{"formula": "gold calcium antimonide (Au4CaSb2)", "sg": "R-3m", "xc": "PET-OMAD-S (machine-learned potential)", "unit-cell volume (hexagonal axes) [Å³]": 448.1, "number of atoms in the cell": 21}